{"formula": "SbTiZn5", "sg": "P4/mmm", "xc": "HSE06", "conventional cell volume [Å³]": 123.8, "number of atoms in the cell": 7, "volume per atom [Å³]": 17.68}
{"formula": "GePtSiTi", "sg": "P4mm", "xc": "rSCAN", "conventional cell volume (4 atoms) [Å³]": 61.26, "volume per atom [Å³]": 15.32}